Simulation summary

Compound & Space group & Method & Result \\
\hline
AgAlMg$_2$S$_4$ & No. 31 & r2SCAN+rVV10 & unit-cell volume 349.0 Å³; number of atoms in the cell 16 \\
CdK$_2$S$_4$Si & No. 121 & DFT (PBEsol) & unit cell volume (Z = 2) 375.0 Å³; volume per atom 23.43 Å³ \\